When Sr$_2$Bi$_2$O$_5$ (P2$_1$/m, #11) is calculated with r2SCAN shifted to the HSE06 gap, the lowest photon energy with direct absorption coefficient α$_{dir}$ ≥ 1 μm⁻¹ is 3.37 eV, the calculated offset of the absorption onset above the band gap is 0.16 eV, the lowest photon energy with direct absorption coefficient α$_{dir}$ ≥ 10 μm⁻¹ is 3.45 eV, the direct-transition absorption coefficient α(589 nm) is 0.00 per μm and the ideal solar cell efficiency for a 0.5 μm thick absorber with direct absorption only is 1.9 %.
We ran HSE on Sc$_2$Be$_3$C$_3$ (P6$_3$/mmc, #194) and found that its calculated smallest direct gap is 2.12 eV.
We ran HSE on Na$_4$Y$_2$ScInS$_8$ (C2/m, #12) and found that its calculated E$_g$^dir is 2.213 eV and its directionally averaged hole effective mass (harmonic mean) is 0.566 m_0.
When BaSrMnSe$_3$ (Pnma, #62) is calculated with r²SCAN, the Néel point is 27 K, the mean-field critical temperature is 149 K and the θ$_{CW}$ is -191 K.